Simulation summary

| Compound | Space group | Functional | Remark | Total magnetic moment [μB/formula unit] |
|---|---|---|---|---|
| Ag2 Al3 Eu1 | P6/mmm | r²SCAN | - | 0.00 |
| B2 TiOs | - | PBE | - | 0.00 |
| Bi2 S3 | P2_1/c | r²SCAN+rVV10 | - | 0.00 |
| Al1 F9 H3 Lu1 | R3 | r²SCAN | - | 0.00 |
| NaDyO2 | C2/c | r²SCAN | 4f moments left out | 0.00 |
| Ba3 Lu4 O9 | R3 | r²SCAN+rVV10 | - | 0.00 |
| Ag1 Br6 Np1 Rb1 | P-31c | r²SCAN+rVV10 | - | 3.00 |
| Ba1 Ni1 O8 S2 | R-3 | PBEsol | another spin order may be lower | 2.00 |